r2SCAN run on Sr2RhAl3 in P6_3/mmc finished: plasma frequency = 3.49 eV, rms Fermi velocity = 4.49 ×10⁵ m/s, resistivity times mean free path = 18.9 ×10⁻¹⁶ Ω m², lowest plasma frequency = 2.80 eV, highest plasma frequency = 3.80 eV, resistivity times mean free path along best axis = 15.9 ×10⁻¹⁶ Ω m²
HSE06 run on Ba3Ho4O9 in R32 finished: electronic permittivity = 3.70, refractive index = 1.92, birefringence = 0.024, reflectance below the gap = 0.100, electronic polarisability = 30.4 Å³ per formula unit